First-principles data

- cubic BaF2 (Fm-3m): DFT (r2SCAN) mean phonon frequency (Ba) 109 cm-1, mean phonon frequency (F) 217 cm-1
- ordered Ga₀.₅Al₀.₅Cl₂ (Pnna): r²SCAN+rVV10 mean phonon frequency (Ga) 57 cm-1, mean phonon frequency (Al) 360 cm-1, mean phonon frequency (Cl) 160 cm-1
- TaLiO₂ (P6₃/mmc): DFT (r2SCAN) mean phonon frequency (Li) 340 cm-1, mean phonon frequency (Ta) 211 cm-1, mean phonon frequency (O) 479 cm-1
- AgCu₇ (P4/mmm): DFT (r2SCAN) mean phonon frequency (Cu) 162 cm-1, mean phonon frequency (Ag) 143 cm-1
- Zn₂SeO₃F₂ (Pnma): DFT (r2SCAN) mean phonon frequency (Zn) 177 cm-1, mean phonon frequency (Se) 265 cm-1, mean phonon frequency (O) 446 cm-1, mean phonon frequency (F) 275 cm-1
- Ga₅Ba₆O (R3̄c): DFT (r2SCAN) mean phonon frequency (Ba) 74 cm-1, mean phonon frequency (Ga) 114 cm-1, mean phonon frequency (O) 209 cm-1
- TiNiSi-type NiMnSi: DFT (r2SCAN) mean phonon frequency (Mn) 196 cm-1, mean phonon frequency (Ni) 221 cm-1, mean phonon frequency (Si) 347 cm-1
- CdHgSeS (R3m): r²SCAN+rVV10 mean phonon frequency (Hg) 58 cm-1, mean phonon frequency (Cd) 95 cm-1, mean phonon frequency (Se) 150 cm-1, mean phonon frequency (S) 240 cm-1
- CsBrF₄ (Immm): DFT (r2SCAN) mean phonon frequency (Cs) 57 cm-1, mean phonon frequency (Br) 216 cm-1, mean phonon frequency (F) 232 cm-1
- Ruddlesden-Popper Ti₃Ca₄O₁₀: DFT (r2SCAN) mean phonon frequency (Ca) 209 cm-1, mean phonon frequency (Ti) 305 cm-1, mean phonon frequency (O) 405 cm-1
- NbCu₃Se₃S (R3m): DFT (r2SCAN) mean phonon frequency (Cu) 131 cm-1, mean phonon frequency (Nb) 233 cm-1, mean phonon frequency (Se) 160 cm-1, mean phonon frequency (S) 274 cm-1
- SnB₅O₇F₃ (Cmc2₁): DFT (r2SCAN) mean phonon frequency (Sn) 88 cm-1, mean phonon frequency (B) 889 cm-1, mean phonon frequency (O) 591 cm-1, mean phonon frequency (F) 339 cm-1
- CaB₂N₂H₁₀ (C2): r²SCAN+rVV10 mean phonon frequency (Ca) 176 cm-1, mean phonon frequency (B) 654 cm-1, mean phonon frequency (N) 557 cm-1, mean phonon frequency (H) 1496 cm-1
- Ba₆P₃O (Cmc2₁): r²SCAN+rVV10 mean phonon frequency 125 cm-1, Debye temperature of the mean phonon frequency 240 K, widest phonon gap 30 cm-1, zero point energy 23.2 meV/atom, isochoric specific heat at 298 K 0.257 J/(g K)
- Tb2FeC4 (Ibam): DFT (r2SCAN) mean phonon frequency (Tb) 125 cm-1, mean phonon frequency (Fe) 277 cm-1, mean phonon frequency (C) 606 cm-1
- Th2PON (P3m1): DFT (r2SCAN) mean phonon frequency (Th) 120 cm-1, mean phonon frequency (P) 252 cm-1, mean phonon frequency (O) 358 cm-1, mean phonon frequency (N) 421 cm-1
- ZnMnCr4Se8 (F-43m): DFT (r2SCAN) mean phonon frequency (Zn) 139 cm-1, mean phonon frequency (Mn) 172 cm-1, mean phonon frequency (Cr) 226 cm-1, mean phonon frequency (Se) 159 cm-1
- MnBi₃Ag₃Se₈ (R3̄m): r²SCAN+rVV10 mean phonon frequency (Ag) 78 cm-1, mean phonon frequency (Bi) 73 cm-1, mean phonon frequency (Mn) 173 cm-1, mean phonon frequency (Se) 114 cm-1
- Zr₂Ag₃F₁₄ (P1̄): DFT (r2SCAN) mean phonon frequency (Ag) 151 cm-1, mean phonon frequency (Zr) 243 cm-1, mean phonon frequency (F) 272 cm-1
- SnBa₄Sb₄ (P4₂/nmc): r²SCAN+rVV10 mean phonon frequency (Ba) 74 cm-1, mean phonon frequency (Sn) 129 cm-1, mean phonon frequency (Sb) 88 cm-1
- MgTi4(PO4)6 (R-3): DFT (r2SCAN) mean phonon frequency (Mg) 254 cm-1, mean phonon frequency (Ti) 336 cm-1, mean phonon frequency (P) 644 cm-1, mean phonon frequency (O) 512 cm-1
- AlFeMgO₄ (P4₁22): r²SCAN+U mean phonon frequency (Mg) 356 cm-1, mean phonon frequency (Fe) 260 cm-1, mean phonon frequency (Al) 413 cm-1, mean phonon frequency (O) 480 cm-1
- Al₂CuIr (Cmme): DFT (r2SCAN) mean phonon frequency (Ir) 126 cm-1, mean phonon frequency (Cu) 164 cm-1, mean phonon frequency (Al) 314 cm-1
- AgCoF3 (R-3c): r²SCAN+U mean phonon frequency (Ag) 78 cm-1, mean phonon frequency (Co) 219 cm-1, mean phonon frequency (F) 253 cm-1